1. Sb(0001)/NaF(001) interface: r2SCAN+rVV10 (remark: this method failed a lab check: a work of adhesion's change between two substrates) interfacial work of separation 0.18 J/m^2, Wad (capped at 2γ_metal) 0.18 J/m^2, contact angle 114 °
2. K2ZrBr5I [I4mm]: r2SCAN (remark: doubtful) hole eff. mass (directional harmonic avg.) 1.059 m0
3. K3BiAs6Se12 [P-3]: r2SCAN+rVV10 and r2SCAN wavenumber ν̃ of the most intense IR line 200 cm⁻¹, integrated molar absorption coefficient of the strongest IR band 1091 km/mol, total infrared intensity 3894 km/mol, highest polar longitudinal optical phonon frequency 286 cm⁻¹
4. As2 Li3 Na3 [P-3m1, #164]: r2SCAN volume 20.1 A^3/atom